formula; symmetry; case; theory; result
Sr2GaGeN; P2_1/m; 600 K; DFT (r2SCAN); "cubic forces at classical thermal displacements percent of harmonic 26; four phonon percent of heat carrying phonons scattering 13; tunnelling percent of conductivity 9"
CaZnAsBr; R-3m; -; r2SCAN+rVV10; electron mass (in the ab plane) 0.11 m_e